PtPd₉Nb₂ (space group P4/mmm) by r2SCAN meta-GGA -> colour CIELAB (L*) 84, colour CIELAB (a*) 0.00, colour CIELAB (b*) 0.00, colour CIELAB (C*) 0.00
SrAu5In (space group I-4m2) by r2SCAN meta-GGA -> colour CIELAB (L*) 86, colour CIELAB (a*) -3, colour CIELAB (b*) 9, colour CIELAB (C*) 9
Rh4ZnAl3 (space group Pmmm) by r2SCAN meta-GGA -> colour CIELAB (L*) 76, colour CIELAB (a*) 1, colour CIELAB (b*) 1, colour CIELAB (C*) 2
Mg3Pd12Ag (space group P4/mmm) by r2SCAN meta-GGA -> colour CIELAB (L*) 82, colour CIELAB (a*) 3, colour CIELAB (b*) -1, colour CIELAB (C*) 3
InCa₃O (space group Pm-3m) by r2SCAN meta-GGA -> colour CIELAB (L*) 59, colour CIELAB (a*) 6, colour CIELAB (b*) -16, colour CIELAB (C*) 17
Ga₆Ni₄Ca (space group P-6m2) by r2SCAN meta-GGA -> colour CIELAB (L*) 83, colour CIELAB (a*) -1, colour CIELAB (b*) 14, colour CIELAB (C*) 14
Pt₂LaCa (space group Fm-3m) by r2SCAN meta-GGA -> colour CIELAB (L*) 78, colour CIELAB (a*) -3, colour CIELAB (b*) 9, colour CIELAB (C*) 9
Ga₄Pd₅Ca₂ (space group Fmmm) by r2SCAN meta-GGA -> colour CIELAB (L*) 82, colour CIELAB (a*) -1, colour CIELAB (b*) 8, colour CIELAB (C*) 8
Ga₄Zn₅Mg₂ (space group Immm) by r2SCAN meta-GGA -> colour CIELAB (L*) 90, colour CIELAB (a*) 0.00, colour CIELAB (b*) -1, colour CIELAB (C*) 1
Pt₅SrSb₂ (space group Immm) by r2SCAN meta-GGA -> colour CIELAB (L*) 79, colour CIELAB (a*) -1, colour CIELAB (b*) 9, colour CIELAB (C*) 9
In₄Pd₄Sr₃ (space group I-43m) by r2SCAN meta-GGA -> colour CIELAB (L*) 74, colour CIELAB (a*) 2, colour CIELAB (b*) -3, colour CIELAB (C*) 4
BiPd₆Hf (space group P4/mmm) by r2SCAN meta-GGA -> colour CIELAB (L*) 81, colour CIELAB (a*) -5, colour CIELAB (b*) 1, colour CIELAB (C*) 5
Cr₂YSi₂C (space group P4/mmm) by r2SCAN meta-GGA -> colour CIELAB (L*) 74, colour CIELAB (a*) -3, colour CIELAB (b*) 0.00, colour CIELAB (C*) 3
Ni2AgZn3 (space group P4/mmm) by r2SCAN meta-GGA -> colour CIELAB (L*) 79, colour CIELAB (a*) 6, colour CIELAB (b*) 15, colour CIELAB (C*) 16
Al₂ZnCu₄Ti (space group P4/mmm) by r2SCAN meta-GGA -> colour CIELAB (L*) 79, colour CIELAB (a*) 1, colour CIELAB (b*) 3, colour CIELAB (C*) 3
rock salt gallium monotelluride (space group Fm-3m) by r2SCAN meta-GGA -> colour CIELAB (L*) 83, colour CIELAB (a*) -12, colour CIELAB (b*) 3, colour CIELAB (C*) 12
LaMgIrSi2 (space group I-4m2) by r2SCAN meta-GGA -> colour CIELAB (L*) 74, colour CIELAB (a*) -2, colour CIELAB (b*) 5, colour CIELAB (C*) 5
LaNiPd2Ga4 (space group R-3m) by r2SCAN meta-GGA -> colour CIELAB (L*) 76, colour CIELAB (a*) 1, colour CIELAB (b*) 1, colour CIELAB (C*) 1
Ga₄Au₃Ca₂Ge (space group P-4m2) by r2SCAN meta-GGA -> colour CIELAB (L*) 82, colour CIELAB (a*) 0.00, colour CIELAB (b*) 7, colour CIELAB (C*) 7
Pd₃Sr₂Ge (space group R-3m) by r2SCAN meta-GGA -> colour CIELAB (L*) 79, colour CIELAB (a*) 3, colour CIELAB (b*) 6, colour CIELAB (C*) 7
Mg4Pd2AgAu (space group R-3m) by r2SCAN meta-GGA -> colour CIELAB (L*) 85, colour CIELAB (a*) 9, colour CIELAB (b*) 0.00, colour CIELAB (C*) 9
Al₄Pd₂Y (space group Pnma) by r2SCAN meta-GGA -> colour CIELAB (L*) 75, colour CIELAB (a*) 5, colour CIELAB (b*) 4, colour CIELAB (C*) 6
HfZrPd4Al2 (space group P-6m2) by r2SCAN meta-GGA -> colour CIELAB (L*) 70, colour CIELAB (a*) -4, colour CIELAB (b*) -8, colour CIELAB (C*) 9
NiZrHf (space group Fddd) by r2SCAN meta-GGA -> colour CIELAB (L*) 82, colour CIELAB (a*) -2, colour CIELAB (b*) 5, colour CIELAB (C*) 5
Ca4As2N (space group I4/mmm) by r2SCAN meta-GGA -> colour CIELAB (L*) 42, colour CIELAB (a*) -4, colour CIELAB (b*) -18, colour CIELAB (C*) 18
Bi₂In₃La (space group C2/c) by r2SCAN+rVV10 -> colour CIELAB (L*) 86, colour CIELAB (a*) 1, colour CIELAB (b*) 3, colour CIELAB (C*) 3
Sn₃AlPd₄Y₂ (space group P-4m2) by r2SCAN meta-GGA -> colour CIELAB (L*) 73, colour CIELAB (a*) 5, colour CIELAB (b*) 6, colour CIELAB (C*) 8
Au5Zn4Sn (space group P4/mmm) by r2SCAN meta-GGA -> colour CIELAB (L*) 93, colour CIELAB (a*) -2, colour CIELAB (b*) 2, colour CIELAB (C*) 3
Pd4Ag2Au3 (space group C2/m) by r2SCAN meta-GGA -> colour CIELAB (L*) 81, colour CIELAB (a*) 1, colour CIELAB (b*) 4, colour CIELAB (C*) 4
In₃Ba₈ (space group Pm-3m) by r2SCAN meta-GGA -> colour CIELAB (L*) 66, colour CIELAB (a*) 7, colour CIELAB (b*) 0.00, colour CIELAB (C*) 7
TiNb3Al4 (space group Pmn21) by r2SCAN meta-GGA -> colour CIELAB (L*) 78, colour CIELAB (a*) 1, colour CIELAB (b*) 1, colour CIELAB (C*) 1
Al₂Sr₃Si₂ (space group Immm) by r2SCAN meta-GGA -> colour CIELAB (L*) 71, colour CIELAB (a*) -2, colour CIELAB (b*) 1, colour CIELAB (C*) 2